Calculations on SrGeF (space group R-3m) (+2.25% shear strain between [1-100] and [11-20]) with PBEsol+D3 yield a hole mass (harmonic mean over directions) of 0.950 m_e, an energy relative to the unstrained cell of 1.155 meV/atom and a shear stress of 0.799 GPa. With DFT-LDA, we obtain for distrontium titanate (space group Pbam) a hole mass (harmonic mean over directions) of 1.134 m_e.